formula	space group	case	method	remark	result
Mg2Rh5GaB2	#127	neutral V_Rh center, site 8j at 0.07 0.22 0.5, Rh-rich	r²SCAN	-	unrelaxed defect formation energy 2.50 eV; Δμ_tot 0.0 Bohr magnetons
CsKCdPb	#40	-	DFT-LDA	doubtful: it includes the strain energy of another functional's geometry	formation energy -0.19 eV/atom